Calculated properties

At the r²SCAN with HSE06 band edges level, a N-site vacancy in Ca$_4$PdN$_2$ [Cmcm] (remark: further charges may be stable) shows a no-phonon line energy for electron trapping by the defect in charge state +2 of 0.44 eV, a d$_{FC}$ (electron capture, initial charge state +2) of 0.10 eV, a photoluminescence peak energy for radiative recombination of a conduction-band electron with the defect in charge state +2 of 0.34 eV and a photoluminescence linewidth at 300 K for recombination of a conduction-band electron with the defect in charge state +2 of 0.17 eV.